{"compound": "NbS2H", "system": "sheet, two layers, parallel, S over S", "method": "HSE06+D3", "a-axis lattice constant [angstrom]": 3.297, "height difference Δz between the highest and lowest atoms [angstrom]": 10.12, "spacing d between monolayer centers in the bilayer [angstrom]": 6.877}
{"compound": "tetragonal MgIn₂", "space_group": "I4/mmm", "system": "+1.5% strain applied along the [110] axis", "method": "GGA-PBEsol", "a-axis lattice constant [angstrom]": 3.290, "lattice constant c [angstrom]": 13.05, "D_calc [g/cm³]": 5.973, "mean NN distance [angstrom]": 3.121, "distance from indium to the closest atom in its first coordination shell [angstrom]": 3.121, "maximum first-shell In–neighbour separation r_max [angstrom]": 3.290}
{"compound": "orthorhombic CaAgAsO₄", "space_group": "Cmcm", "method": "r²SCAN", "a-axis lattice constant [angstrom]": 5.834, "b-axis lattice constant [angstrom]": 9.413, "lattice constant c [angstrom]": 7.067, "D_calc [g/cm³]": 4.909, "mean NN distance [angstrom]": 1.864}
{"compound": "Rh2CoPtAl4", "space_group": "R-3m", "method": "GGA-PBEsol", "a-axis lattice constant [angstrom]": 4.189, "lattice constant c [angstrom]": 20.55, "D_calc [g/cm³]": 9.053, "mean NN distance [angstrom]": 2.505, "distance from aluminum to the closest atom in its first coordination shell [angstrom]": 2.471, "maximum first-shell Al–neighbour separation r_max [angstrom]": 3.082}